Simulation summary

## orthorhombic C4TiZr3 [Cmmm]
r²SCAN results
cell volume: 198.1 Å³
number of formula units Z: 2

## orthorhombic Cl2KO2Os [C2221]
r²SCAN results
cell volume: 409.9 Å³
number of atoms in the cell: 24